Calculated properties

1. SrPd4P2 in P42/mnm: DFT-r2SCAN ΔEf -0.8 eV per atom